Computed values

cubic PuB12 (Fm-3m, no. 225) by r²SCAN -> EFG tensor eigenvalue V_zz for B 0.99 ×10²¹ V/m², (V_xx − V_yy)/V_zz at the B site 0.97, B NQCC (absolute value) 0.968 MHz, highest zero-field quadrupole resonance frequency of the B nuclei 0.555 MHz
rhombohedral Am3CmZr4O14 (R-3m, no. 166) by r2SCAN shifted to the HSE06 gap -> n_⊥c (λ = 589 nm) 2.12, refractive index along the c axis at 589 nm 2.07
Hf3Au (Pm-3n), 197Au Mössbauer spectrum by r²SCAN -> quadrupolar splitting for Au 0.00 mm/s
kesterite Cu2ZnGeS4, S(2p) photoemission peak, reference: 2H-TaS2, in space group 194 by r²SCAN -> binding energy relative to the valence band maximum 162.32 eV, core-level ΔE_b 1.51 eV, initial-state contribution to the binding energy shift 1.01 eV, relaxation contribution to the binding energy shift 0.50 eV
Sr2AgBi (P4/mmm) by r2SCAN+rVV10 -> EFG tensor eigenvalue V_zz for Sr 2.78 ×10²¹ V/m², (V_xx − V_yy)/V_zz at the Sr site 0.60, Sr NQCC (absolute value) 20.5 MHz, highest zero-field quadrupole resonance frequency of the Sr nuclei 3.32 MHz, EFG tensor eigenvalue V_zz for Ag -3.72 ×10²¹ V/m², (V_xx − V_yy)/V_zz at the Ag site 0.00
monoclinic Sr6RhAu2 (P21/c, no. 14) by r²SCAN -> (V_xx − V_yy)/V_zz at the Rh site 0.97
monoclinic SrCu2(TeO3)2Cl2 (P21, no. 4), at 600 K by r²SCAN -> κ_L along a 0.97 W/m·K, phonon thermal conductivity along b 0.90 W/m·K, lattice part of the thermal conductivity along c 0.97 W/m·K
cubic Ra2YRuO6 (Fm-3m, no. 225) by r2SCAN shifted to the HSE06 gap -> n_∞ 2.28, clamped-ion dielectric permittivity ε(∞) 5.18, refractive index at 589 nm 2.43, threshold energy for direct absorption of 1 per micrometer 2.82 eV, calculated excess of the optical onset over the energy gap 0.58 eV, threshold energy for direct absorption of 10 per micrometer 2.93 eV
monoclinic SnNTe (P21/c, no. 14) by r2SCAN+rVV10 -> formation energy relative to the convex hull 77 meV atom⁻¹, cohesive energy E_c 3.72 eV atom⁻¹, ρ_calc 4.48 g cm⁻³, SOC-corrected formation energy -0.118 eV atom⁻¹
trigonal TlGaTeO6 (P-31c, no. 163) by r²SCAN -> formation energy relative to the convex hull 3 meV atom⁻¹, cohesive energy E_c 4.00 eV atom⁻¹, ρ_calc 7.64 g cm⁻³, SOC-corrected formation energy -1.287 eV atom⁻¹
orthorhombic LuFe6Co4Si2 (Immm, no. 71) by r²SCAN -> rigidity modulus 75 GPa, modulus of elasticity 196 GPa
rhombohedral ordered Ba0.5Sr0.5CrO4 (R-3, no. 148) by r²SCAN -> elastic tensor component C11 76.1 GPa, elastic tensor component C12 40.9 GPa, elastic tensor component C13 38.8 GPa, elastic tensor component C33 50.8 GPa, elastic tensor component C44 32.2 GPa, elastic tensor component C14 10.0 GPa
ScTaFeRu (P4mm) by r²SCAN -> 3d-projected local density of states at the Fermi level per eV per scandium atom 0.24, 5d-projected local density of states at the Fermi level per eV per tantalum atom 0.25, 3d-projected local density of states at the Fermi level per eV per iron atom 0.27, 4d-projected local density of states at the Fermi level per eV per ruthenium atom 0.13
tetragonal Zr4TiIn3 (I4/mmm, no. 139) by LDA (VWN) -> calculated band gap 0.00 eV
monoclinic CsKZrS3 (C2/c, no. 15) by r2SCAN+rVV10 shifted to the HSE06 gap -> refractive index at 589 nm nearly normal to the bc plane 2.09, refractive index along the b axis at 589 nm 2.26, n(589 nm) at 5° from c 2.30
trigonal LiCaYBr6 (P-31c, no. 163), Na-for-Ca substitution by r2SCAN+rVV10 with HSE06 band edges (remark: further charges may be stable) -> transition level ε(0/-) measured from the VBM 1.09 eV, transition level ε(0/-) measured down from the CBM 4.13 eV